DFT results

| Formula | Space group | Functional | Result |
|---|---|---|---|
| Ba2LaBiO6 | C2/m | DFT (r2SCAN) | electron Fröhlich coupling constant 2.15; polaronic binding energy of a conduction electron 111 meV; electron effective mass including polaronic renormalisation 0.73 m₀; averaged LO-phonon energy E_LO 50 meV |
| TiMgCu2S4 | I-42m | DFT (r2SCAN) | electron Fröhlich coupling constant 0.478; polaronic binding energy of a conduction electron 22 meV; electron effective mass including polaronic renormalisation 0.93 m₀; Frohlich coupling strength for holes 0.599; h⁺ polaron binding energy 27 meV; hole polaron effective mass 1.9 m₀ |
| ZnO | R3m | DFT (r2SCAN) | electron Fröhlich coupling constant 0.714; polaronic binding energy of a conduction electron 50 meV; electron effective mass including polaronic renormalisation 0.22 m₀; Frohlich coupling strength for holes 2.09; h⁺ polaron binding energy 150 meV; hole polaron effective mass 2.7 m₀ |
| BaCO3 | R3m | DFT (r2SCAN) | electron Fröhlich coupling constant 4.41; polaronic binding energy of a conduction electron 204 meV; electron effective mass including polaronic renormalisation 3.0 m₀; Frohlich coupling strength for holes 7.64; averaged LO-phonon energy E_LO 44 meV |
| SrSbF7 | P-1 | DFT (r2SCAN) | electron Fröhlich coupling constant 5.64; averaged LO-phonon energy E_LO 38 meV |
| K3CuC4N4 | R3c | DFT (r2SCAN) | electron Fröhlich coupling constant 11.5; averaged LO-phonon energy E_LO 21 meV |
| CaPS4 | P-1 | r²SCAN+rVV10 and r²SCAN | electron Fröhlich coupling constant 2.20; polaronic binding energy of a conduction electron 79 meV; electron effective mass including polaronic renormalisation 2.7 m₀; averaged LO-phonon energy E_LO 35 meV |
| PtCaF6 | R-3 | DFT (r2SCAN) | electron Fröhlich coupling constant 7.33; averaged LO-phonon energy E_LO 51 meV |
| Na3GaB4O9 | P21/m | DFT (r2SCAN) | electron Fröhlich coupling constant 2.75; polaronic binding energy of a conduction electron 189 meV; electron effective mass including polaronic renormalisation 1.0 m₀; Frohlich coupling strength for holes 9.48; averaged LO-phonon energy E_LO 66 meV |
| InNaSe2 | R-3m | DFT (r2SCAN) | electron Fröhlich coupling constant 1.29; polaronic binding energy of a conduction electron 34 meV; electron effective mass including polaronic renormalisation 0.46 m₀; Frohlich coupling strength for holes 2.02; h⁺ polaron binding energy 54 meV; hole polaron effective mass 1.2 m₀ |
| AgCu2AsS4 | I-42m | DFT (r2SCAN) | electron Fröhlich coupling constant 0.089; polaronic binding energy of a conduction electron 2.7 meV; electron effective mass including polaronic renormalisation 0.12 m₀; Frohlich coupling strength for holes 0.164; h⁺ polaron binding energy 5.0 meV; averaged LO-phonon energy E_LO 31 meV |
| NaYSe2 | R-3m | r²SCAN+rVV10 and r²SCAN | electron Fröhlich coupling constant 1.68; polaronic binding energy of a conduction electron 51 meV; electron effective mass including polaronic renormalisation 0.72 m₀; Frohlich coupling strength for holes 1.86; h⁺ polaron binding energy 56 meV; hole polaron effective mass 1.1 m₀ |
| TiHf3Ba4O12 | Amm2 | DFT (r2SCAN) | electron Fröhlich coupling constant 4.82; polaronic binding energy of a conduction electron 361 meV; Frohlich coupling strength for holes 4.21; h⁺ polaron binding energy 310 meV; averaged LO-phonon energy E_LO 69 meV |
| TbTlP2Se6 | P21 | r²SCAN+rVV10 and r²SCAN | electron Fröhlich coupling constant 1.94; polaronic binding energy of a conduction electron 31 meV; electron effective mass including polaronic renormalisation 2.0 m₀; Frohlich coupling strength for holes 1.67; h⁺ polaron binding energy 26 meV; hole polaron effective mass 1.4 m₀ |
| Tm2O2S | P-3m1 | DFT (r2SCAN) | electron Fröhlich coupling constant 1.69; polaronic binding energy of a conduction electron 101 meV; electron effective mass including polaronic renormalisation 0.91 m₀; Frohlich coupling strength for holes 2.34; h⁺ polaron binding energy 142 meV |
| RbC4N5 | P21/c | DFT (r2SCAN) | electron Fröhlich coupling constant 14.2; Frohlich coupling strength for holes 17.8; averaged LO-phonon energy E_LO 17 meV |